Simulation summary

## MgSn2 [R-3m]
r²SCAN results
average Bader volume per Mg atom: 7.7 Å^3
average Bader volume per Sn atom: 37.6 Å^3

## hexagonal Ni3Ta2Zn [#194]
r²SCAN results
average Bader volume per Ta atom: 15.0 Å^3
average Bader volume per Ni atom: 12.3 Å^3
average Bader volume per Zn atom: 11.6 Å^3

## trigonal Mo3Se6Te2W [#156]
r²SCAN+rVV10 results
average Bader volume per W atom: 14.6 Å^3
average Bader volume per Mo atom: 14.5 Å^3
average Bader volume per Te atom: 28.0 Å^3
average Bader volume per Se atom: 24.6 Å^3

## monoclinic NiS4Ti2 [#12]
r²SCAN results
average Bader volume per Ni atom: 10.2 Å^3
average Bader volume per Ti atom: 9.0 Å^3
average Bader volume per S atom: 21.4 Å^3